Simulation summary

Be<sub>2</sub>GeSiAs<sub>4</sub> (I-4), V<sub>Ge</sub> defect, optimal growth conditions for forming the defect; r2SCAN with HSE06 band edges; formation energy with Fermi level in mid gap 2.51 eV
olivine-type Mg<sub>2</sub>GeS<sub>4</sub>, S<sub>i</sub> defect, optimal growth conditions for forming the defect; r2SCAN with HSE06 band edges; formation energy with Fermi level in mid gap 1.48 eV